Fe5Co3B4 [Cm], neutral V_Co (next to 4 B, 4 Co and 7 Fe), simulation box of 36 atoms by r²SCAN+rVV10 -> density of states within about 0.4 eV of the Fermi level 0.518 states/eV per atom, spin polarisation near the Fermi level -49.82 %, net spin moment of the cell 45.85 μB, largest spin moment on one atom 2.812 μB
Hf2Ge [I4/mcm] by PBEsol -> density of states within about 0.4 eV of the Fermi level 0.440 states/eV per atom